DFT results

tetragonal SrTiO3 (I4/mcm) by PET-OMat-S (machine-learned potential) → unit cell volume 244.7 Å³, number of formula units Z 4
SiGe (Imm2) by DFT-PBE → unit cell volume 187.0 Å³, number of formula units Z 4